Pnma Ca₂Ge(100) deposited on I4₁/amd ScVO₄(110) by r2SCAN+rVV10 -> interfacial work of separation 1.33 J m⁻², shortest film–substrate distance 2.23 angstrom, interface dipole potential step ΔV -2.58 eV
Pd₂CoW₂Si₄ (space group P3m1) by r2SCAN -> density of states within about 0.2 eV of the Fermi energy 0.581 states/eV per atom